Within r2SCAN+rVV10, Ta3N5(011) covered by Os(0001) is found to have an equilibrium interfacial distance d_0 of 1.40 Å.
Within r2SCAN+rVV10, rutile-structured TiO2(110) covered by Zn(0001) is found to have an equilibrium interfacial distance d_0 of 2.29 Å.
Within r2SCAN+rVV10, HfC(110) covered by Ti(0001) is found to have an equilibrium interfacial distance d_0 of 1.35 Å.
quartz-structured SiO2(0001) covered by Pt(111) was studied in r2SCAN+rVV10, where its equilibrium interfacial distance d_0 equals 3.12 Å.
quartz-structured SiO2(0001) covered by CuPd(110) was studied in r2SCAN+rVV10, where its equilibrium interfacial distance d_0 equals 2.88 Å.
TaSi2(0001) covered by RuAl(110) was studied in r2SCAN+rVV10, where its equilibrium interfacial distance d_0 equals 2.09 Å.
Within r2SCAN+rVV10, Nb(110) on CaZrO3(001) (orthorhombic perovskite structure) is found to have an equilibrium interfacial distance d_0 of 1.50 Å.
polar orthorhombic hafnia-structured ZrO2(110) covered by Cu(111) was studied in r2SCAN+rVV10, where its equilibrium interfacial distance d_0 equals 2.09 Å.